Simulation summary

ordered InSbSe0.5S0.5Te2 (space group P2/m, monoclinic), lattice parameters set to Bi2Sb2SeSTe4 values
functional: r²SCAN+D3(BJ)
lowest zone-centre optic mode frequency (negative when imaginary): -61.44 cm-1

LaYInZn (space group F-43m)
functional: MACE-MPA-0 (machine-learned potential)
lowest zone-centre optic mode frequency (negative when imaginary): 79.84 cm-1

Hf3C2N (space group P-3m1, trigonal), +3.6% shear deformation between [0001] and [1-100]
functional: r2SCAN
lowest zone-centre optic mode frequency (negative when imaginary): 98.84 cm-1

ordered Mg0.5Hg0.5SnP2 (space group I-4, tetragonal), -0.8% [001] uniaxial strain
functional: PBEsol
lowest zone-centre optic mode frequency (negative when imaginary): 49.86 cm-1

SiH3I (space group Pmn21, orthorhombic)
functional: LDA
lowest zone-centre optic mode frequency (negative when imaginary): 42.03 cm-1

PdPtNi2 (space group P4/mmm, tetragonal)
functional: SOGGA
lowest zone-centre optic mode frequency (negative when imaginary): 136.6 cm-1

ZnBi2F8 (space group C2/m)
functional: r2SCAN
lowest zone-centre optic mode frequency (negative when imaginary): 80.94 cm-1

VMgAsO2F8 (space group Cm, monoclinic), lattice parameters set to MgNbVO2F8 values
functional: rVV10
lowest zone-centre optic mode frequency (negative when imaginary): 51.89 cm-1

K2ThBr6 (space group P-31m), +1% uniaxial strain along [11-20]
functional: HSE06+D3(BJ)
lowest zone-centre optic mode frequency (negative when imaginary): -28.24 cm-1

Pb7Si (space group R3m, rhombohedral)
functional: LDA
lowest zone-centre optic mode frequency (negative when imaginary): 17.72 cm-1

Te4As3PI4 (space group P3m1, trigonal), +0.8% [1-100] uniaxial strain
functional: r²SCAN+D3(BJ)
lowest zone-centre optic mode frequency (negative when imaginary): 58.20 cm-1

CuCs5Sb2 (space group R-3m, rhombohedral)
functional: r2SCAN
lowest zone-centre optic mode frequency (negative when imaginary): 29.83 cm-1

MoNa2O2S2 (space group C2/c, monoclinic)
functional: HSE12s
lowest zone-centre optic mode frequency (negative when imaginary): 49.89 cm-1

PbCO2Cl (space group C2/m, monoclinic), biaxial ε_∥ = -1%, (010) plane
functional: r2SCAN
lowest zone-centre optic mode frequency (negative when imaginary): 35.60 cm-1
average ε_∞: 4.279
static refractive index n(0) averaged over directions: 2.069

MgTiCu4In2 (space group P4/mmm)
functional: HSE06
lowest zone-centre optic mode frequency (negative when imaginary): 55.74 cm-1

MnFe2Si3 (space group Cmmm), on the lattice of MnFe2Ge3
functional: PET-OMat-S (machine-learned potential)
lowest zone-centre optic mode frequency (negative when imaginary): 164.2 cm-1

HgSiS (space group Pmn21, orthorhombic)
functional: HSE06
remark: doubtful: it relaxed to a cell whose proportions differ from the given one's by over 8%
lowest zone-centre optic mode frequency (negative when imaginary): 24.17 cm-1

ScGe2InSeS4 (space group Cm, monoclinic)
functional: PBEsol
lowest zone-centre optic mode frequency (negative when imaginary): -34.30 cm-1

NiAs-type cobalt(II) sulfide (space group P63/mmc, hexagonal)
functional: PBEsol
lowest zone-centre optic mode frequency (negative when imaginary): 87.64 cm-1

Ir5Ta (space group Cmmm, orthorhombic)
functional: r2SCAN
lowest zone-centre optic mode frequency (negative when imaginary): 115.9 cm-1

CuWTa2 (space group Fm-3m, cubic)
functional: LDA
lowest zone-centre optic mode frequency (negative when imaginary): 133.0 cm-1

silver tetrachloroaurate (space group C2/c, monoclinic)
functional: LDA
lowest zone-centre optic mode frequency (negative when imaginary): 34.95 cm-1

AuRb2Cl (space group R-3m, rhombohedral)
functional: BLYP
lowest zone-centre optic mode frequency (negative when imaginary): 45.06 cm-1
average ε_∞: 2.757
static refractive index n(0) averaged over directions: 1.661
linear birefringence (e-ray index minus o-ray index): -0.047

Al3NiRu2 (space group P4/mmm, tetragonal)
functional: HSE06
lowest zone-centre optic mode frequency (negative when imaginary): 122.2 cm-1

Zr6Cr3Ir2Pt (space group Cmmm)
functional: SevenNet-0 (machine-learned potential)
lowest zone-centre optic mode frequency (negative when imaginary): 43.17 cm-1

NaIn3P2Te2 (space group P-4m2)
functional: HISS
lowest zone-centre optic mode frequency (negative when imaginary): 29.47 cm-1

ordered Mg0.5Hg0.5SnAs2 (space group I-4, tetragonal)
functional: PBEsol
lowest zone-centre optic mode frequency (negative when imaginary): 34.14 cm-1
lattice thermal conductivity at room temperature, averaged over x, y and z: 2.356 W m-1 K-1
lattice thermal conductivity perpendicular to the c axis at room temperature: 2.510 W m-1 K-1
mean κ_lat of the monoisotopic crystal at room temperature: 2.372 W m-1 K-1

B2CTe (space group I-42d)
functional: SevenNet-l3i5 (machine-learned potential)
remark: doubtful: it relaxed to a cell whose proportions differ from the given one's by over 8%
lowest zone-centre optic mode frequency (negative when imaginary): 165.8 cm-1

Zn2Al (space group Cmmm)
functional: r2SCAN
lowest zone-centre optic mode frequency (negative when imaginary): 94.99 cm-1

ordered Al0.8Ga0.2N (space group Immm, orthorhombic)
functional: PBEsol
lowest zone-centre optic mode frequency (negative when imaginary): 168.5 cm-1
average ε_∞: 5.648
static refractive index n(0) averaged over directions: 2.377

AlTeSe (space group P1, triclinic), lattice parameters set to ScTeSe values
functional: PBEsol
lowest zone-centre optic mode frequency (negative when imaginary): 56.82 cm-1

TiPtNiZn (space group I-4m2), -1.5% uniaxial strain along [100]
functional: r2SCAN
lowest zone-centre optic mode frequency (negative when imaginary): 139.8 cm-1